Calculated properties

[r²SCAN shifted to the HSE06 gap] RbLa(NH2)4 (space group C2/c): direct absorption edge (α = 1 μm⁻¹) = 4.23 eV, calculated E_onset − E_g = 0.38 eV, direct absorption edge (α = 10 μm⁻¹) = 5.52 eV, direct contribution to the absorption coefficient at 589 nm = 0.00 per μm, photovoltaic efficiency limit of a 0.5 μm film from direct optical transitions = 0.0 %
[r²SCAN+rVV10 shifted to the HSE06 gap] F2OTi (space group C2221): direct absorption edge (α = 1 μm⁻¹) = 5.07 eV, calculated E_onset − E_g = 0.03 eV, direct absorption edge (α = 10 μm⁻¹) = 5.09 eV, direct contribution to the absorption coefficient at 589 nm = 0.00 per μm, photovoltaic efficiency limit of a 0.5 μm film from direct optical transitions = 0.0 %
[r²SCAN+rVV10 shifted to the HSE06 gap] BeBr4CsLi (space group P21/m): direct absorption edge (α = 1 μm⁻¹) = 6.07 eV, calculated E_onset − E_g = 0.55 eV, direct absorption edge (α = 10 μm⁻¹) = 6.86 eV, direct contribution to the absorption coefficient at 589 nm = 0.00 per μm, photovoltaic efficiency limit of a 0.5 μm film from direct optical transitions = 0.0 %
[r²SCAN shifted to the HSE06 gap] CsBiZnF6 (space group P-31c): direct absorption edge (α = 1 μm⁻¹) = 6.25 eV, calculated E_onset − E_g = 0.29 eV, direct absorption edge (α = 10 μm⁻¹) = 6.48 eV, direct contribution to the absorption coefficient at 589 nm = 0.00 per μm, photovoltaic efficiency limit of a 0.5 μm film from direct optical transitions = 0.0 %